Calculated properties

According to HSE06 with spin–orbit coupling, Mo3Te2Se2S2 in P3m1 has a Seebeck coefficient at zero doping and 300 K with 1/τ(E) ∝ DOS(E) of -41 uV/K, a Seebeck coefficient at zero doping and 600 K with 1/τ(E) ∝ DOS(E) of -69 uV/K and a Seebeck coefficient at zero doping and 900 K with 1/τ(E) ∝ DOS(E) of -72 uV/K. At the SCAN+rVV10 level, Sc2Au3Ag in P4mm (remark: doubtful: it includes the strain energy of another functional's geometry) shows an E_f of -0.9 eV per atom. According to r²SCAN, LiPaO3 in R-3c has a mass per unit volume of 7.19 g cm⁻³ and an energy of cohesion of 6.66 eV per atom. According to GGA-PBEsol, AgCNS in Pnnm (-0.75% biaxial strain in the (001) plane) has a strain-induced change in total energy of 0.183 meV per atom and a mean in-plane stress (negative in compression) of -0.203 GPa. At the r2SCAN+rVV10 level, Ga2TeSe2 in I4_1md (at 300 K) shows a 3rd-order/2nd-order force ratio in percent for thermal displacements with classical statistics of 19, a Γ_4ph as a percentage of Γ_total for heat-carrying phonons of 14 and a Wigner coherence term as a percentage of total κL of 2. At the HSE06 level, calcite-type VBO3 in R-3c shows a theoretical electronic band gap of 2.8 eV. At the r2SCAN+D3(BJ) level, neutral hydrogen in an interstitial position (H_i) in ordered HfS1.5Se0.5 in P2_1/m (24-atom cell, from the pure elements) shows a formation energy of 1.0 eV. According to r2SCAN+rVV10, PdPoCl2 in P2_1/m has an E above hull of 0.0 meV per atom, an energy of cohesion of 3.07 eV per atom, a mass per unit volume of 6.65 g cm⁻³ and a ΔHf (incl. SOC) of -0.647 eV per atom. According to HSE06, Sn substituting for Si in Sc3SiC in Pm-3m (1 in 8) has a substitution energy of -0.6 eV. According to r²SCAN, LaCuS2 in Pnma has a shortest Cu–S bond length of 2.30 Å and a shortest La–S bond length of 2.81 Å. According to HSE06, a zinc-on-arsenic antisite defect (ZnAs) in CaZn2As2 in P-3m1 has a trap level Et − Ev (0/+1) of 0.42 eV, a trap depth Ec − Et (0/+1) of 0.86 eV, a trap level Et − Ev (-1/0) of 0.64 eV, a trap depth Ec − Et (-1/0) of 0.64 eV, a trap level Et − Ev (-2/-1) of 1.03 eV and a trap depth Ec − Et (-2/-1) of 0.26 eV. According to r²SCAN, TiW5 in Cmmm has a N(EF) of 0.50 per eV per atom.